First-principles data

Within r2SCAN, ZrAl2NiN4 in Pm, #6 is found to have a magnetic moment of 0.02 μB/formula unit.
Pt2Ti in Immm, #71 was studied in r2SCAN, where its magnetic moment equals 0.00 μB per formula unit.
Na3ScB2O6 in P312, #149 was studied in r2SCAN, where its net magnetic moment per f.u. equals 0.00 μ_B.
Ca3YSe3I in Pm-3m was studied in r²SCAN+rVV10, where its total magnetic moment equals 0.00 μB/formula unit.
B2 MgLi was studied in PBE, where its magnetic moment equals 0.00 μB/formula unit.
Fe6NiPt in Cmmm was studied in r2SCAN, where its total spin moment equals 18.58 μB per formula unit.
Rh5BaSb3 in Cmcm, #63 was studied in r2SCAN, where its magnetic moment equals 0.00 μB/formula unit.
Pb2KSe2Br in I4/mmm, #139 was studied in optB86b-vdW, where its total spin moment equals 0.00 μB per formula unit.
Re2MoRuNi2O11F in Amm2, #38 was studied in r2SCAN, where its total spin moment per formula unit equals 3.00 μB.
Within r2SCAN, Fe7Co3PdNi3 in P4mm (remark: doubtful: it relaxed to a cell whose proportions differ from the given one's by over 8%; another spin order may be lower) is found to have a magnetic moment per formula unit of 29.08 μB.
Fe3PdPt in I4mm, #107 was studied in HSE06 (remark: another spin order may be lower), where its net moment equals 9.66 μB/formula unit.
HfZrAu2Ga2 in P-6m2 was studied in r2SCAN, where its total spin moment per formula unit equals 0.00 μB.